## Pd2Pt4Sn [P1, triclinic]
DFT-r2SCAN results
n(Pd 4d) per atom summed over filled states: 9.3
band center ε_4d − E_F of occupied Pd states: -2.68 eV
n(Pt 5d) per atom summed over filled states: 9.0
band center ε_5d − E_F of occupied Pt states: -3.09 eV
n(Sn 5s) per atom summed over filled states: 1.3
band center ε_5s − E_F of occupied Sn states: -8.63 eV

## MnFe2CoNi [Fmm2, orthorhombic], +1% uniaxial strain along [010]
HSE12s results
magnetic moment: 2.5 Bohr magnetons per atom

## FeAsP [Pmn2_1, orthorhombic], at 300 K
DFT-r2SCAN results
frequency below which phonons contribute 50% of κ_L: 131 1/cm
frequency below which phonons contribute 90% of κ_L: 267 1/cm

## V2GeC [P63/mmc]
DFT-r2SCAN results
crystal density: 6.60 g/cc
energy relative to the most stable decomposition products: -20 meV atom⁻¹
cohesive energy E_c: 5.75 eV atom⁻¹
density of states at the Fermi level: 0.62 per eV per atom
experiment: density 6.5 g/cm³

## NaZnInF4 [P2_1/m, monoclinic]
DFT-r2SCAN results
energy above the convex hull: 43 meV atom⁻¹
cohesive energy E_c: 3.68 eV atom⁻¹
crystal density: 4.46 g/cc

## YNbSi [P4/nmm, tetragonal]
DFT-r2SCAN results
J_s: 0.13 T
spin polarisation at the Fermi level: 31 %

## MgPd4Ag [Cmmm, orthorhombic]
DFT-r2SCAN results
Re(ε) at 633 nm: -7.4
ε_2 at 633 nm: 16

## Ca2GaAl [P4/mmm, tetragonal]
DFT-r2SCAN results
interband contribution to ε_2 at 3 eV: 9.3
interband contribution to ε_2 at 5 eV: 4.0